Computed values

formula; space group; functional; remark; electronic contribution to the Pockels coefficient r13 [pm/V]; electronic contribution to the Pockels coefficient r51 [pm/V]; electronic contribution to the Pockels coefficient r63 [pm/V]; electronic contribution to the Pockels coefficient r41 [pm/V]
AgAlGeO4; I-4; r²SCAN; signs depend on the cell's orientation; 0.21; 0.21; -0.10; -0.10